r2SCAN run on monoclinic Pb₂As₃O₆Br (P2₁/m), for T = 300 K finished: median mean free path of heat carriers = 2.1 nm, median speed of heat-carrying phonons = 1.4 km s⁻¹, median lifetime of the phonons responsible for heat conduction = 1.5 ps
r2SCAN run on orthorhombic PoO(SeO₃) (Ima2) finished: theoretical energy band gap = 3.5 eV
LDA run on triclinic C₇H₇Cl₂CuN₇ (P1̄) finished: magnetization M = 0.0 Bohr magnetons per atom
r2SCAN+rVV10 run on Ba2Au2Bi3 (C2/m) finished: width of the hyperbolic region = 0.00 eV, average interband dielectric loss factor ε″ over the 800–2500 nm band = 32
r2SCAN run on monoclinic SrTiVO₅ (001) surface (C2/c), O termination above Ti and, on the other side, O termination above SrVO finished: γ_avg = 1.22 J m-2, average tensile surface stress (τ_11 + τ_22)/2 = -2.0 N/m
r2SCAN run on CuAlTeS (Cc), at 300 K finished: phonon frequency at 50% of cumulative κ_lat (grain size 100 nm) = 46 cm⁻¹, phonon frequency at 90% of cumulative κ_lat (grain size 100 nm) = 95 cm⁻¹
r2SCAN+rVV10 run on monoclinic C₈H₈BrNO₂ (P2₁/c) finished: average Bader volume per C atom = 9.1 Å³, average Bader volume per H atom = 6.2 Å³, average Bader volume per O atom = 15.9 Å³, average Bader volume per N atom = 16.1 Å³, average Bader volume per Br atom = 32.6 Å³
r2SCAN run on tetragonal Ca₄LaS₅ (I4/mmm) finished: formation enthalpy = -2.4 eV per atom